Within r2SCAN meta-GGA, tetragonal LaGa3 in I4/mmm (lattice parameters set to YGa3 values) is found to have an average nearest-neighbor distance of 2.737 Å and an average nearest-neighbor distance at the 12-coordinate La site of 3.159 Å.
rhombohedral TlBiMn2O6 in R3 was studied in r2SCAN+rVV10, where its exfoliation energy per unit area equals 26.9 meV/Å² and its exfoliation energy per unit area without the van der Waals term equals 10.6 meV/Å².
Within r2SCAN+rVV10, rhombohedral Na4Y3PuSe8 in R-3m is found to have a net magnetic moment μ of 0.0 Bohr magnetons per atom.
Within r2SCAN+rVV10, rhombohedral Cs2Rb2ZnBi2 in R-3m is found to have a ΔH_f of -0.5 eV/atom.
Within SG4, tetragonal CaLa4Ag5 in P4/mmm is found to have a DOS within ~0.4 eV of E_F of 0.983 states/eV per atom.
a LaH2(110)/UO3(110) Schottky contact was studied in r2SCAN+rVV10 with HSE06 band edges (remark: this method failed a lab check: a barrier's change between two metals on one substrate), where its n-type barrier height equals 0.329 eV and its p-type barrier height equals 2.01 eV.
Within r2SCAN+rVV10, monoclinic Ba2Zn2As3 in C2/m is found to have an As 4p orbital occupancy per atom of 4.7 and a DOS-weighted average of E − E_VBM over occupied As 4p states of -2.50 eV.
Within r2SCAN+rVV10, Ge(100)/As2Te3(100) is found to have an interfacial work of separation of 0.78 J m-2, a d_min (film–substrate) of 2.34 Å and an interfacial dipole of 0.26 eV.
Within r2SCAN meta-GGA, Y3ONTe2 in Pnma (at 300 K) is found to have a median group velocity of heat-carrying phonons along the direction of lowest thermal conductivity of 1.6 km/s and a median relaxation time of heat-carrying phonons along the lowest-κ direction of 15 ps.
Within HSE06 hybrid DFT, the O 1s core level of C4H6F4Li2N2O11S4 in P-1 is found to have an E_B referred to the valence-band maximum (VBM) of 528.93 eV.
hexagonal BaHfSe3 in P6_3cm was studied in r2SCANh, where its computed E_gap equals 1.0 eV.
rhombohedral SrMg2Cu2Sn2 in R-3m was studied in r2SCAN meta-GGA, where its optical dielectric constant (real part, 633 nm) equals 12 and its imaginary relative permittivity (2nk) at 633 nm equals 19.
Ba2MnZrS5 in Cmc21 was studied in r2SCAN+rVV10, where its distance to the convex hull equals 30 meV/atom, its cohesive energy (E_coh) equals 5.24 eV/atom and its density equals 4.29 g cm⁻³.
Within HSE06 hybrid DFT, V4AuC2S in P-6m2 is found to have a DOS within ~0.2 eV of E_F of 0.494 states/eV per atom.
A v_Te center in orthorhombic HgCd2Te2Se in Cmc2_1 (defect formation energy minimized over growth conditions) was studied in r2SCAN+rVV10 with HSE06 band edges (remark: further charges may be stable), where its E_f(q = +2, E_F = E_VBM) equals 0.68 eV and its E_f(q = 0, E_F = E_VBM) equals 1.56 eV.
Within r2SCAN meta-GGA, monoclinic SrCa3Au in P2_1/m is found to have an Au 5d orbital occupancy per atom of 9.9 and a mean energy of the filled gold 5d states measured from the Fermi level of -4.96 eV.